Computed values

Zr3O3N2 (space group Cmcm), electrons by HSE06 with spin–orbit coupling -> peak relaxation-time-normalized power factor at 300 K 11 ×10¹⁰ W/(m K² s), peak relaxation-time-normalized power factor at 600 K 28 ×10¹⁰ W/(m K² s), peak relaxation-time-normalized power factor at 900 K 43 ×10¹⁰ W/(m K² s)
rhombohedral Sr₂Mg(BO₃)₂ (space group R3̄m), mobile holes (h⁺) by HSE06 with spin–orbit coupling -> peak relaxation-time-normalized power factor at 300 K 6.4 ×10¹⁰ W/(m K² s), peak relaxation-time-normalized power factor at 600 K 17 ×10¹⁰ W/(m K² s), peak relaxation-time-normalized power factor at 900 K 29 ×10¹⁰ W/(m K² s)
beta-silver vanadium trioxide (space group Cm), mobile holes (h⁺) by r2SCAN with spin–orbit coupling (remark: The holes are so heavy that they may hop rather than move in bands, which the calculation assumes) -> peak relaxation-time-normalized power factor at 300 K 9.1 ×10¹⁰ W/(m K² s), peak relaxation-time-normalized power factor at 600 K 11 ×10¹⁰ W/(m K² s), peak relaxation-time-normalized power factor at 900 K 12 ×10¹⁰ W/(m K² s)
chalcopyrite CdSnAs2 (space group I-42d), holes by r2SCAN with spin–orbit coupling (remark: The undoped crystal's own electrons and holes change the coefficient by 10 μV/K or more up to 10¹⁹ per cm³ at 300 K, up to 10¹⁹ at 600 K and up to 10²⁰ at 900 K, and the second set's often at heavier doping and lower temperature too. Those values, of which some even have their sign reversed, hang on the gap, and on giving electrons and holes the same relaxation time. r2SCAN usually makes a gap too narrow. HSE06 gives these bands a gap of 0.25 eV) -> peak relaxation-time-normalized power factor at 300 K 8.1 ×10¹⁰ W/(m K² s), peak relaxation-time-normalized power factor at 600 K 29 ×10¹⁰ W/(m K² s), peak relaxation-time-normalized power factor at 900 K 54 ×10¹⁰ W/(m K² s)
RbAuF6 (space group R-3), electrons by r2SCAN with spin–orbit coupling (remark: The electrons are so heavy that they may hop rather than move in bands, which the calculation assumes) -> peak relaxation-time-normalized power factor at 300 K 16 ×10¹⁰ W/(m K² s), peak relaxation-time-normalized power factor at 600 K 12 ×10¹⁰ W/(m K² s), peak relaxation-time-normalized power factor at 900 K 9.2 ×10¹⁰ W/(m K² s)
orthorhombic Ca₃SnF₂ (space group Cmcm), electron transport by r2SCAN with spin–orbit coupling (remark: The undoped crystal's own electrons and holes change the coefficient by 10 μV/K or more up to 10¹⁸ per cm³ at 900 K, and the second set's often at heavier doping and lower temperature too. Those values hang on the gap, and on giving electrons and holes the same relaxation time. r2SCAN usually makes a gap too narrow. HSE06 gives these bands a gap of 1.39 eV) -> peak relaxation-time-normalized power factor at 300 K 18 ×10¹⁰ W/(m K² s), peak relaxation-time-normalized power factor at 600 K 45 ×10¹⁰ W/(m K² s), peak relaxation-time-normalized power factor at 900 K 62 ×10¹⁰ W/(m K² s)
orthorhombic Ba₂SrF₆ (space group Immm), electron transport by HSE06 with spin–orbit coupling -> peak relaxation-time-normalized power factor at 300 K 3.0 ×10¹⁰ W/(m K² s), peak relaxation-time-normalized power factor at 600 K 8.3 ×10¹⁰ W/(m K² s), peak relaxation-time-normalized power factor at 900 K 16 ×10¹⁰ W/(m K² s)
monoclinic CaTiGeO₅ (space group C2/c), electron transport by r2SCAN with spin–orbit coupling -> peak relaxation-time-normalized power factor at 300 K 7.2 ×10¹⁰ W/(m K² s), peak relaxation-time-normalized power factor at 600 K 22 ×10¹⁰ W/(m K² s), peak relaxation-time-normalized power factor at 900 K 37 ×10¹⁰ W/(m K² s)
β-tellurium(IV) oxide, mobile holes (h⁺) by HSE06 with spin–orbit coupling -> maximum PF/τ at 300 K with a Seebeck coefficient of at least 100 μV/K in magnitude 8.9 ×10¹⁰ W/(m K² s)
tetragonal SrSnTa₂O₇ (space group I4̄m2), mobile holes (h⁺) by r2SCAN with spin–orbit coupling (remark: The undoped crystal's own electrons and holes change the coefficient by 10 μV/K or more up to 10¹⁸ per cm³ at 600 K and up to 10¹⁹ at 900 K, and the second set's often at heavier doping and lower temperature too. Those values, of which some even have their sign reversed, hang on the gap, and on giving electrons and holes the same relaxation time. r2SCAN usually makes a gap too narrow. HSE06 gives these bands a gap of 1.33 eV) -> peak relaxation-time-normalized power factor at 300 K 5.6 ×10¹⁰ W/(m K² s), peak relaxation-time-normalized power factor at 600 K 11 ×10¹⁰ W/(m K² s), peak relaxation-time-normalized power factor at 900 K 15 ×10¹⁰ W/(m K² s)
monoclinic KSbP₂S₆ (space group P2₁), electron transport by HSE06 with spin–orbit coupling -> peak relaxation-time-normalized power factor at 300 K 5.7 ×10¹⁰ W/(m K² s), peak relaxation-time-normalized power factor at 600 K 9.0 ×10¹⁰ W/(m K² s), peak relaxation-time-normalized power factor at 900 K 9.8 ×10¹⁰ W/(m K² s)
tetragonal Cd₃BeS₄ (space group I4̄2m), electron transport by r2SCAN with spin–orbit coupling -> peak relaxation-time-normalized power factor at 300 K 1.8 ×10¹⁰ W/(m K² s), peak relaxation-time-normalized power factor at 600 K 5.0 ×10¹⁰ W/(m K² s), peak relaxation-time-normalized power factor at 900 K 8.9 ×10¹⁰ W/(m K² s)